First-principles data

* orthorhombic CuAgB2Se4 (space group P2221), temperature: 900, bands: hse06, carriers: electrons, doping: 19: strained cells' levels (r²SCAN, without spin-orbit coupling) deformation potential constant E_1 for electrons 1.9 eV